Compound	Symmetry	Method	Result
AlB2Mn2 MAB phase	-	MACE-MPA-0 (machine-learned potential)	unit cell volume (10 atoms) 90.42 Å³
TiAs	P-6m2	LAK	unit cell volume 36.22 Å³; number of formula units Z 1